C<sub>13</sub>H<sub>10</sub>N<sub>4</sub>O in No. 2; r²SCAN+rVV10; field gradient Vzz (O) -17.5 ×10²¹ V/m²; field gradient's asymmetry (O) 0.20; quadrupole coupling size (O) 10.9 MHz; highest NQR line (O) 3.23 MHz
LiCsGeF<sub>6</sub> in No. 149; HSE06; calculated smallest direct gap 8.535 eV